Crystal & Space group & Functional & Remark & Result \\
\hline
Ba2 Pb1 & Pnma & r²SCAN + spin-orbit coupling & The undoped crystal's own electrons and holes change the coefficient by 10 μV/K or more up to 10¹⁸ per cm³ at 300 K, up to 10¹⁹ at 600 K and up to 10²⁰ at 900 K, and the second set's often at heavier doping and lower temperature too. Those values, of which some even have their sign reversed, hang on the gap, and on giving electrons and holes the same relaxation time. r2SCAN usually makes a gap too narrow & intrinsic Seebeck coefficient along the c axis at 300 K -184 uV/K; intrinsic Seebeck coefficient along the c axis at 600 K -186 uV/K; intrinsic Seebeck coefficient along the c axis at 900 K -188 uV/K \\
La2GeI2 & R-3m & HSE06 + spin-orbit coupling & - & thermopower S (undoped, a direction, 300 K) -616 uV/K; thermopower S (undoped, a direction, 600 K) -342 uV/K; thermopower S (undoped, a direction, 900 K) -239 uV/K; intrinsic Seebeck coefficient along the c axis at 300 K 671 uV/K \\
orthorhombic barium disilicide & - & r²SCAN + spin-orbit coupling & The undoped crystal's own electrons and holes change the coefficient by 10 μV/K or more up to 10¹⁸ per cm³ at 900 K, and the second set's often at heavier doping and lower temperature too. Those values hang on the gap, and on giving electrons and holes the same relaxation time. r2SCAN usually makes a gap too narrow. HSE06 gives these bands a gap of 1.28 eV & thermopower S (undoped, a direction, 600 K) 458 uV/K; thermopower S (undoped, a direction, 900 K) 296 uV/K; undoped b-axis Seebeck coefficient at 600 K -436 uV/K; undoped b-axis Seebeck coefficient at 900 K -444 uV/K; intrinsic Seebeck coefficient along the c axis at 600 K -276 uV/K; intrinsic Seebeck coefficient along the c axis at 900 K -295 uV/K \\
O1 Se3 Te1 & P1 & HSE06 + spin-orbit coupling & - & intrinsic S(900 K) along the σ$_{max}$ axis 716 uV/K \\
Ag1 In1 Se3 Zn1 & Cm & HSE06 + spin-orbit coupling & - & intrinsic S at 600 K -506 uV/K; intrinsic S at 900 K -340 uV/K \\
AgP$_2$ (silver diphosphide) & P2$_1$/c & HSE06 + spin-orbit coupling & - & intrinsic S(600 K) along the σ$_{max}$ axis 266 uV/K; intrinsic S(900 K) along the σ$_{max}$ axis 200 uV/K; intrinsic Seebeck coefficient along the second most conductive axis at 600 K 184 uV/K; intrinsic Seebeck coefficient along the second most conductive axis at 900 K 130 uV/K; intrinsic Seebeck coefficient along the least conductive principal axis at 600 K -527 uV/K; intrinsic Seebeck coefficient along the least conductive principal axis at 900 K -215 uV/K \\
Ba1 Nb1 O3 & P6$_3$/mmc & r²SCAN + spin-orbit coupling & The undoped crystal's own electrons and holes change the coefficient by 10 μV/K or more up to 10¹⁹ per cm³ at 300 K, up to 10²⁰ at 600 K and up to 10²⁰ at 900 K, and the second set's often at heavier doping and lower temperature too. Those values hang on the gap, and on giving electrons and holes the same relaxation time. r2SCAN usually makes a gap too narrow. HSE06 gives these bands a gap of 0.84 eV & thermopower S (undoped, a direction, 300 K) -210 uV/K; thermopower S (undoped, a direction, 600 K) -202 uV/K; thermopower S (undoped, a direction, 900 K) -207 uV/K; intrinsic Seebeck coefficient along the c axis at 300 K 282 uV/K; intrinsic Seebeck coefficient along the c axis at 600 K 234 uV/K; intrinsic Seebeck coefficient along the c axis at 900 K 217 uV/K \\
Ag1 P3 Se6 & C2 & r²SCAN + spin-orbit coupling & The undoped crystal's own electrons and holes change the coefficient by 10 μV/K or more up to 10¹⁸ per cm³ at 900 K, and the second set's often at heavier doping and lower temperature too. Those values hang on the gap, and on giving electrons and holes the same relaxation time. r2SCAN usually makes a gap too narrow. HSE06 gives these bands a gap of 1.38 eV & intrinsic S(600 K) along the σ$_{max}$ axis 110 uV/K; intrinsic S(900 K) along the σ$_{max}$ axis 33 uV/K; intrinsic Seebeck coefficient along the second most conductive axis at 600 K -126 uV/K; intrinsic Seebeck coefficient along the second most conductive axis at 900 K -27 uV/K; intrinsic Seebeck coefficient along the least conductive principal axis at 600 K -82 uV/K; intrinsic Seebeck coefficient along the least conductive principal axis at 900 K -72 uV/K \\